LDA predicts that AlGa₂P₂Sb (space group Cm, monoclinic) (+2% biaxial strain in the (100) plane) has a mean atomic volume of 22.9 A^3/atom. r²SCAN gives CuAgZnGa (space group F4̄3m, cubic) an ε2 at 3 eV excluding the intraband (Drude) term of 13 and an ε2 at 5 eV excluding the intraband (Drude) term of 4.8. r²SCAN gives Ba₂Ag₂Al (space group C2/c, monoclinic) a shortest Ag–Al distance of 2.78 angstrom and a shortest Ba–Ag distance of 3.41 angstrom. r²SCAN+rVV10 gives CeAgSb₂ (space group P4/nmm, tetragonal) an ε″(633 nm) of 18. r²SCAN predicts that Ca₂BiSnO₆ (space group R3, rhombohedral) has a D(EF) with spin-orbit interaction of 0.25 per eV per atom. HSE12 predicts that Ga3AlP3As (space group Cm) has a calculated band gap of 2.34 eV. r²SCAN gives Ce₂PuTaN₆ (space group P2₁/c, monoclinic) a hole effective density of states (Nv) at 300 K of 3.2e+20 cm⁻³, a separation of the two highest valence bands in the VBM spin channel of 0.00 eV and an energy offset to the valence-band maximum of the other spin channel of 0.47 eV. HSE gives LiZr₃ (space group P6₃/mmc, hexagonal) a bulk modulus B0 of 72 GPa.